* TiO<sub>2</sub> (titanium oxide) (space group P6<sub>2</sub>22): SevenNet-0 (machine-learned potential) cell volume 181.2 Å³, number of formula units Z 3